Crystal; Symmetry; Method; Result
HfSi5W3; Cm; DFT-PBEsol; "volume of the conventional unit cell 265.0 Å³; number of atoms in the cell 18"
Sr4P2ClBr; P2/m; DFT (LDA); "volume of the conventional unit cell 229.8 Å³; number of atoms in the cell 8; volume per atom 28.72 Å³"
AgCa6Mg; I4/mmm; DFT (r2SCAN); "volume of the conventional unit cell 567.8 Å³; number of atoms in the cell 16"
BaAl2SiS6; P1; r2SCAN+rVV10; volume of the conventional unit cell (Z = 1) 226.3 Å³